DFT results

| compound | space group | method | result |
|---|---|---|---|
| SnO2 | Pccn | GGA-PBEsol | unit cell volume 430.4 Å³; number of formula units Z 8 |
| CoMnP2O7 | P1 | r2SCAN+U | unit cell volume (Z = 1) 122.5 Å³; volume per atom 11.14 Å³ |
| AgRe2 | Fmmm, orthorhombic | PET-OMAD-S (machine-learned potential) | unit cell volume 185.1 Å³; number of atoms in the cell 12 |
| LiZnP | F-43m | RPBE | unit cell volume 197.3 Å³; number of atoms in the cell 12 |
| Zn4SeTe3 | R3m, rhombohedral | r²SCAN | unit cell volume (hexagonal axes) 650.2 Å³; number of formula units Z 3 |
| alpha-cadmium sulfate | Pmn21, orthorhombic | GGA-PBEsol | unit cell volume 147.2 Å³; number of formula units Z 2 |
| GaLuAg2Se2Te2 | C2, monoclinic | MS-PBEl | unit cell volume (Z = 2) 485.3 Å³; volume per atom 30.33 Å³ |
| InZn2SrSi | I4mm, tetragonal | r²SCAN | unit cell volume (10 atoms) 213.8 Å³ |
| Ga5Ni12Eu2 | R-3m, rhombohedral | PBE+U | unit cell volume (hexagonal axes) 794.6 Å³; number of atoms in the cell 57; volume per atom 13.94 Å³ |
| ilmenite-type potassium metaantimonate | - | MACE-MPA-0 (machine-learned potential) | unit cell volume (hexagonal axes, Z = 6) 479.8 Å³ |
| Mg2Te3O8 | C2/c, monoclinic | r²SCAN | unit cell volume 759.7 Å³; number of atoms in the cell 52 |
| nickel oxide | P63mc, hexagonal | r²SCAN | unit cell volume (4 atoms) 43.12 Å³ |
| NaAu4In2 | I4/mmm | r²SCAN | unit cell volume 286.0 Å³; number of formula units Z 2 |
| Pt2Ir2Ba4C3N | Fmmm, orthorhombic | GGA-PBEsol | unit cell volume (48 atoms) 1013 Å³ |
| TiMnF8 | Imm2, orthorhombic | r2SCAN+U | unit cell volume (Z = 2) 241.2 Å³ |
| Ni5Fe2Co3 | P4/mmm, tetragonal | SevenNet-0 (machine-learned potential) | unit cell volume (10 atoms) 110.7 Å³ |